Calculated properties

Task: estimate the DFT (PBEsol) result for lead titanate (space group P2_1/m, no. 11).
Answer: conventional cell volume 151.7 Å³ and number of formula units Z 2

Task: estimate the DFT (r2SCAN) result for Ir3Ge (space group I4/mcm).
Answer: conventional cell volume (16 atoms) 229.5 Å³

Q: What does LAK give for TaTiW6 (space group P4/mmm, no. 123)?
A: The conventional cell volume (8 atoms) is 131.2 Å³ and the volume per atom is 16.41 Å³.

Q: What does DFT (r2SCAN) give for Ba2LaPt4Sn3 (space group P-4m2, no. 115)?
A: The conventional cell volume is 256.5 Å³ and the number of atoms in the cell is 10.